1. NiSiO4 in P-3m1, temperature: 600, bands: hse06, doping: 21: Boltzmann transport at a constant relaxation time (r2SCAN's bands fitted to HSE06's, with spin-orbit coupling) Seebeck coefficient with 10²¹ electrons per cm³ at 600 K from the bands alone -169 μV/K, conductivity mass with 10²¹ electrons per cm³ at 600 K 1.64 mₑ, complexity factor with 10²¹ electrons per cm³ at 600 K 3.3, peak power factor with electrons at 600 K for 10 fs 48.9 μW/(cm K²), peak power factor with electrons at 600 K for 10 fs along the best axis 73.4 μW/(cm K²), ratio of the best axis's peak power factor with electrons at 600 K to the worst axis's at that doping 1000